First-principles data

- Au2MnO3 (Pmmn): r²SCAN net magnetic moment per f.u. 0.00 μB
- GdNaInHg (P4/nmm): GGA-PBE (remark: another spin order may be lower) net magnetic moment per f.u. 7.15 μB
- trigonal NaCrTe2 (P-3m1, no. 164): r²SCAN (remark: other calculations of this phase find no net moment) net magnetic moment per f.u. 3.0 μB
- orthorhombic Sm2YMn4Sn4 (Immm, no. 71): r²SCAN (remark: another spin order may be lower) net magnetic moment per f.u. 27.54 μB
- trigonal Fe2Co3In (P-3m1, no. 164): r²SCAN net magnetic moment per f.u. 10.19 μB
- Zr10In3Sb3 (Fmm2): r²SCAN net magnetic moment per f.u. 0.00 μB
- monoclinic Na2AgMnCl6 (P21/c, no. 14): r2SCAN+U net magnetic moment per f.u. 4.0 μB
- Ti3SiN (Cmcm): r²SCAN net magnetic moment per f.u. 0.00 μB
- monoclinic BaSrMg2S4 (Cm, no. 8): r2SCAN+rVV10 net magnetic moment per f.u. 0.00 μB
- rhombohedral NaBaFeRhO6 (R3, no. 146): r2SCAN+U (remark: the magnetic order is undecided) net magnetic moment per f.u. 0.00 μB
- orthorhombic Eu2Pd2Ge (Fdd2, no. 43): PBE+U (remark: another spin order may be lower) net magnetic moment per f.u. 14.12 μB
- monoclinic Ag4ZnGe2S7 (Cc, no. 9): HSE06 net magnetic moment per f.u. 0.00 μB